Calculated properties

RhSnS [P21/c] by DFT-r2SCAN => mean Rh on-site force constant 225 N/m, mean Sn on-site force constant 150 N/m, mean S on-site force constant 171 N/m
CuV2O6 [P-1] by r2SCAN+U => bulk elastic modulus 43 GPa
PbPuF6 [R-3m] by DFT-r2SCAN => calculated energy gap 1.21 eV
2H-GaS by r2SCAN+rVV10 => pressure coefficient dω/dp of the highest optical phonon 5.1 cm-1/GPa, mode Grüneisen parameter γ of the highest optical phonon 0.41, minimum mode Grüneisen parameter for frequencies at or above 50 cm-1 -0.2, K 30 GPa [experiment: bulk modulus = 37 GPa]
Sr5La [Amm2] by DFT-r2SCAN => slope of ln(magnetic moment) vs. ln(volume) 0.27, bulk modulus −V(∂P/∂V) 13.7 GPa
CaIrGaAl [C2/m] by DFT-r2SCAN => mean atoms-in-molecules (AIM) basin volume for Ca 14.1 Å3, mean atoms-in-molecules (AIM) basin volume for Ir 33.2 Å3, mean atoms-in-molecules (AIM) basin volume for Ga 19.3 Å3, mean atoms-in-molecules (AIM) basin volume for Al 12.2 Å3
SrTl(100)/NaF(100) by r2SCAN+rVV10 with HSE06 band edges (remark: this method failed a lab check: a barrier's change between two metals on one substrate) => Schottky barrier Φn 3.85 eV, Schottky barrier Φp 4.99 eV
Sc4GaS2 [Cmcm] by DFT-r2SCAN => magnetization M 0.00 μ_B/atom
inverse spinel MgGa2O4 [Imma], at a temperature of 600 K by DFT-r2SCAN => wavenumber below which modes carry 50% of the heat in a polycrystal with 100 nm grains 110 1/cm, wavenumber below which modes carry 90% of the heat in a polycrystal with 100 nm grains 312 1/cm
YMg2Ag2 [P-3m1] by DFT-r2SCAN => number of electrons in occupied 4d states per Y atom 2.5, occupied Y 4d band center relative to the Fermi level -1.80 eV, number of electrons in occupied 4d states per Ag atom 9.8, occupied Ag 4d band center relative to the Fermi level -5.35 eV
V2RuGe [P21/m] by DFT-r2SCAN => Bader partial charge averaged over V sites 0.73 e, Bader partial charge averaged over Ru sites -1.00 e, Bader partial charge averaged over Ge sites -0.46 e
delta-GeS2, H at an interstitial site, in the growth limit that most favours this defect by r2SCAN+rVV10 with HSE06 band edges => defect formation energy at the valence band maximum (q = +1) -0.44 eV, defect formation energy at the valence band maximum (q = 0) 1.94 eV, defect formation energy at the valence band maximum (q = -1) 4.12 eV
Cu2ZnSnS4 [I-42m], hole-type charge carriers by HSE06 + spin-orbit coupling => S (600 K, doping 1e+18 cm⁻³) 669 μV K⁻¹, S (600 K, doping 1e+19 cm⁻³) 472 μV K⁻¹, S (600 K, doping 1e+20 cm⁻³) 280 μV K⁻¹, S (600 K, doping 1e+21 cm⁻³) 117 μV K⁻¹
CdTiGa2 [P4/mmm] by DFT-r2SCAN => bulk elastic modulus 103 GPa
TaNb2B6 [P6/mmm] by DFT-r2SCAN => Bader partial charge averaged over Ta sites 1.55 e, Bader partial charge averaged over Nb sites 1.40 e, Bader partial charge averaged over B sites -0.73 e
Ga2Ge7 [Pmna] by DFT-r2SCAN => volume 22.3 Å³/atom
CaMg(TeO3)2 [C2/c] by DFT-r2SCAN => Fröhlich coupling constant α for electrons 5.30, electron polaron binding energy Ep 263 meV, hole–LO-phonon Fröhlich coupling αh 4.91, polaron binding energy for holes 245 meV, mean LO phonon frequency ωLO 46 meV
Ta6Ni16Ge7 [Fm-3m] by DFT-r2SCAN => CIE L* 79, a* value 3, CIE 1976 b* coordinate 3, chroma (C*ab) 4
Ag2GeTe3 [Cc] by r2SCAN+rVV10 shifted to the HSE06 gap => calculated offset of the absorption onset above the band gap 0.02 eV, direct absorption onset at α = 10 μm⁻¹ 0.98 eV, linear absorption coefficient (direct transitions, 589 nm) 27 per μm, theoretical maximum power conversion efficiency of a 0.5 μm thick solar cell from direct absorption 14.1 %
Ta3O2 [P4/mmm] by DFT-r2SCAN => calculated density 13.21 g/cm3, cohesion energy 7.39 eV/atom, electronic density of states at the Fermi level N(EF) 0.523 per eV per atom
Am(BF4)2 [C2/m] by DFT-r2SCAN => shortest B–F distance 1.39 Å, shortest Am–F distance 2.58 Å
LaCeCuO4 [P3m1] by r2SCAN+U => calculated density 5.95 g/cm3, decomposition energy (negative if stable) 23 meV per atom
ordered Sn0.75Ge0.25Se [Pm] by r2SCAN+rVV10 => Bader partial charge averaged over Sn sites 0.88 e, Bader partial charge averaged over Ge sites 0.66 e, Bader partial charge averaged over Se sites -0.83 e
La3Ni3Ge [C2/m] by DFT-r2SCAN => spectral extent of optical hyperbolicity 0.00 eV, interband ε2 averaged over 800–2500 nm 43